| compound | space group | functional | result |
|---|---|---|---|
| tetragonal MnTlLiI₄ | I4̄, No. 82 | r²SCAN+U+rVV10 shifted to the HSE06 gap | ordinary refractive index at 589 nm 2.18; c-axis refractive index at 589 nm 2.06 |
| KAg2PSe3S | Cm | r²SCAN+rVV10 shifted to the HSE06 gap | refractive index at 589 nm for light polarized at 11° to a 2.54; refractive index n for 589 nm light polarised at 52° to the c axis 2.78; n (E ∥ b, λ = 589 nm) 2.79 |
| monoclinic ordered Hf₀.₅Zr₀.₅IrAs | Pm, No. 6 | r²SCAN shifted to the HSE06 gap | n (E ∥ b, λ = 589 nm) 4.30; refractive index at 589 nm for light polarized at 8° to a 4.32; principal refractive index at 589 nm (axis nearly normal to the ab plane) 4.33 |
| C8H16N2O4 | P21/c | r²SCAN+rVV10 shifted to the HSE06 gap | refractive index at 589 nm for light polarized along a 1.55; RI (λ = 589 nm, ⊥ ab plane) 1.63; n (E ∥ b, λ = 589 nm) 1.68 |